DFT results

Crystal  Symmetry  Case  Theory  Remark  Calculated band-gap energy [eV]  measured
Ti8Fe2ZnCd  #139  uniaxial strain ∥ [001]: +1.5%, transverse dimensions constant  HISS  -  0.00  -
SrAuSb  #109  -  r2SCAN+rVV10  -  0.00  -
Na3ZnMn2FeSc3O10  Cm  -  r2SCAN  -  0.10  -
NbCo4Pt  #216  -  PBEsol  -  0.00  -
HfZrSi2O8  I-4m2  -  DD-r2SCANH with spin-orbit coupling  -  7.86  -
Yb3Rh2H12  P-3m1  -  HSE06  -  1.29  -
BaPdO3  #194  -  DSH  -  4.42  -
Cu5ZnGe  #65  -  r2SCAN  -  0.00  -
Co2CuAl4  #12  -  HSE06  -  0.00  -
CaRh6As4  P-6m2  -  r2SCAN  -  0.00  -
ScMoC2  #194  -  HSE12+SOC  -  0.00  -
NbRu2Al  Fm-3m  +0.5% uniaxial strain along [111]  HSE06  doubtful  0.27  -
epsilon-TaN  #189  under 4 GPa  HISS  -  0.00  TaN (ε, hexagonal, P-62m) at ambient pressure: band gap = 0 eV (a metal, no gap)
Na4CeIn3S8  #166  -  HSE06  -  2.00  -
InGa3Al2N6  C2  (100) surface, 14.4 Å film  LDA  -  1.52  -
In2ZnN  #63  +3% uniaxial strain parallel to [100]  N12  -  0.00  -